Computed values

Q: What does r2SCAN+rVV10 give for Hf2MoSe2Te4 (P3m1, no. 156)?
A: The crystal density is 7.412 g/cm^3, the mean NN distance is 2.779 Å, the lattice parameter a is 3.691 Å, the c-axis lattice parameter is 21.30 Å and the average distance from the Hf site to its 6 nearest neighbors is 2.851 Å.

Q: What does HSE06 + SOC give for the AlAs1−xPx (x = 0.5625)/GaP1−xSbx (x = 0.3125) heterojunction (substrate: GaAs(001))?
A: The conduction-band offset (second layer minus the first layer) is 0.480 eV, the valence-band offset (first layer minus the second layer) is -0.927 eV, the calculated bandgap of the first layer is 1.902 eV and the calculated bandgap of the second layer is 1.456 eV.

Task: estimate the DFT-r2SCAN result for InGeTe3 (P-31m, no. 162).
Answer: mean optical dielectric constant 11.80, mean static relative permittivity ε_s 18.1, average polar optical phonon energy ħω_po 16 meV and average phonon energy ⟨ħω⟩ 14 meV

Task: estimate the DFT-r2SCAN result for YScAu4 (P4/mmm, no. 123).
Answer: ε″ (interband, 0.5 eV) 11, ε″ (interband, 0.75 eV) 8.9, ε″ (interband, 1 eV) 10, ε″ (interband, 1.25 eV) 13, ε″ (interband, 1.5 eV) 16 and ε″ (interband, 2 eV) 23

Task: estimate the DFT-r2SCAN result for Fe3Mn2Pt4Ag3 (P2/m, no. 10) (remark: doubtful: it includes the strain energy of another functional's geometry).
Answer: formation enthalpy -0.1 eV per atom

Task: estimate the r2SCAN with HSE06 band edges result for a vacancy on the O sublattice in MoTeO6 (R-3, no. 148) (in equilibrium with the phases into which the crystal would decompose) (remark: further charges may be stable).
Answer: formation energy ΔE_f with the Fermi level at the center of the bandgap 0.25 eV

Q: What does r2SCAN+rVV10 give for MgH2(0001) (P-3m1, no. 164)?
A: The surface ionisation energy is 6.9 eV.

Q: What does r2SCAN+U give for Na6MnF8 (Fm-3m, no. 225)?
A: The magnetization is 0.30 T.

Q: What does HSE06 + SOC give for electron transport in NaLuS2 (R-3m, no. 166)?
A: The absolute Seebeck coefficient S(T = 600 K) at doping level N = 1e+18 cm⁻³ is -619 μV K⁻¹, the absolute Seebeck coefficient S(T = 600 K) at doping level N = 1e+19 cm⁻³ is -422 μV K⁻¹, the absolute Seebeck coefficient S(T = 600 K) at doping level N = 1e+20 cm⁻³ is -230 μV K⁻¹ and the absolute Seebeck coefficient S(T = 600 K) at doping level N = 1e+21 cm⁻³ is -79 μV K⁻¹.

Q: What does DFT-PBEsol give for Hf15Ge16Sb (Cm, no. 8)?
A: The bulk modulus is 132 GPa.

Q: What does rVV10 give for C10H12As2O4 (P-1, no. 2) (remark: doubtful)?
A: The directional harmonic mean hole mass ⟨1/m_h*⟩⁻¹ is 3.950 m_e.

Q: What does DFT-r2SCAN give for SmCuCd (P-62m, no. 189)?
A: The unscreened free-electron (Drude) plasma energy is 3.96 eV, the minimum principal-axis bare plasma energy ħω_p,min is 3.39 eV, the lowest plasmon energy ħω_pl is 11.95 eV, the solar absorptance α_s (opaque) is 39 %, the daylight transmittance of a 10 nm film is 25 % and the width of the energy range where the principal components of Re ε differ in sign is 0.00 eV.

Task: estimate the DFT-r2SCAN result for MgRuAl (Pmmm, no. 47).
Answer: net magnetic moment μ 0.1 μB/atom

Task: estimate the r2SCAN+rVV10 result for LaIn2Sb (P4/mmm).
Answer: number of 5d electrons per lanthanum atom in filled states 2.4, La 5d-band center vs. E_F (occupied states) -2.68 eV, number of 4f electrons per lanthanum atom in filled states 0.2, La 4f-band center vs. E_F (occupied states) -1.23 eV, number of 5s electrons per indium atom in filled states 1.3 and In 5s-band center vs. E_F (occupied states) -5.03 eV

Task: estimate the r2SCAN+U result for Sr5La5CuNi4O20 (P1, no. 1).
Answer: Sr 4d contribution to N(E_F) in states per eV per Sr atom 0.001, La 5d contribution to N(E_F) in states per eV per La atom 0.002, La 4f contribution to N(E_F) in states per eV per La atom 0.001, Cu 3d contribution to N(E_F) in states per eV per Cu atom 0.033, Ni 3d contribution to N(E_F) in states per eV per Ni atom 0.033 and O 2p contribution to N(E_F) in states per eV per O atom 0.017

Task: estimate the r2SCAN+rVV10 result for CsAcVS4 (P21/m, no. 11).
Answer: atomic volume 30 A^3/atom

Task: estimate the r2SCAN+rVV10 result for Rb4AcU3Te8 (R-3m, no. 166).
Answer: V_zz at the Ac nucleus 5.54 ×10²¹ V/m² and Ac quadrupolar asymmetry parameter η_Q 0.00

Task: estimate the r2SCAN+rVV10 result for K4Ag3Br10 (I4/mmm, no. 139).
Answer: unscreened free-electron (Drude) plasma energy 2.38 eV, minimum principal-axis bare plasma energy ħω_p,min 0.37 eV, lowest plasmon energy ħω_pl 1.97 eV, width of the transparency window above the plasmon 0.00 eV, solar absorptance α_s (opaque) 64 % and daylight transmittance of a 10 nm film 88 %

Task: estimate the DFT-HSE06 result for Hf2NbGa2 (P4/mbm, no. 127).
Answer: atomic volume 18 A^3/atom

Q: What does DFT-r2SCAN give for Mg6In2Ga (P-62m, no. 189)?
A: The number of 5s electrons per indium atom in filled states is 1.6, the In 5s-band center vs. E_F (occupied states) is -5.73 eV, the number of 5p electrons per indium atom in filled states is 3.5, the In 5p-band center vs. E_F (occupied states) is -2.46 eV, the number of 4s electrons per gallium atom in filled states is 1.6 and the Ga 4s-band center vs. E_F (occupied states) is -6.50 eV.

Q: What does EV93 give for C2HgN2 (I-42d, no. 122) (+1.5% shear strain between [110] and [001])?
A: The directional harmonic mean hole mass ⟨1/m_h*⟩⁻¹ is 2.607 m_e.

Task: estimate the DFT-r2SCAN result for SrTaF7(10-1) (P21/m, no. 11) (outermost layer F, subsurface 2 F).
Answer: height of occupied surface states above the valence-band maximum (VBM) 0.43 eV and isotropic part of the surface stress tensor (positive for tension) 0.5 N/m

Task: estimate the DFT-r2SCAN result for KAc2(IO6)(O2) (P2/m, no. 10).
Answer: hull distance 34 meV atom⁻¹, cohesive energy 4.66 eV per atom, crystal density 6.92 g/cm^3 and energy of formation including the spin-orbit interaction -1.987 eV per atom

Task: estimate the DFT-r2SCAN result for Y4ZnIn (P4/mmm, no. 123).
Answer: Y 4d contribution to N(E_F) in states per eV per Y atom 0.69, Zn 3d contribution to N(E_F) in states per eV per Zn atom 0.013, In 5s contribution to N(E_F) in states per eV per In atom 0.013 and In 5p contribution to N(E_F) in states per eV per In atom 0.30

Q: What does r2SCAN+U, with HSE06's ε∞ give for LiCoPO4 (Cc, no. 9)?
A: The ε_s is 5.

Q: What does r2SCAN with HSE06 band edges give for C on O's site in xenotime YPO4 (I41/amd) (in the growth that favours it most) (remark: further charges may be stable)?
A: The E_form at the VBM (q = +1) is 2.66 eV, the E_form at the VBM (q = 0) is 4.34 eV, the E_form at the VBM (q = -1) is 8.48 eV and the E_form at the VBM (q = -2) is 13.72 eV.

Task: estimate the r2SCAN+rVV10 result for calcium sulfate (100) (Cmcm) on top of indium(III) selenide (10-10) (P61).
Answer: work of separation per unit area 0.307 J m-2, shortest film–substrate distance 2.29 Å and interfacial dipole energy -0.633 eV

Q: What does DFT (LDA) give for LiIn2BiSe2 (I-4m2)?
A: The density of states N(E) averaged over approximately E_F ± 0.2 eV is 0.121 states/eV per atom.

Q: What does DFT-r2SCAN give for Sc2MoRh9 (P4/mmm, no. 123)?
A: The volume-normalized absorption cross section of a small nanosphere in water (400–700 nm) is 9.5 μm²/μm³ and the volume-normalized absorption cross section of a small nanosphere in water (700–1350 nm) is 2.6 μm²/μm³.

Q: What does r2SCAN+rVV10 give for Cs3LaTm2Te6 (C2/m, no. 12)?
A: The energy spacing of the two uppermost valence bands is 0.00 eV.

Q: What does DFT-r2SCAN give for Fe2N (P-1, no. 2)?
A: The DOS at the Fermi level is 0.47 per eV per atom.

Q: What does DFT-r2SCAN give for O1-CoO2?
A: The ⟨μ_spin(Co)⟩ including induced moments is 0.93 μ_B.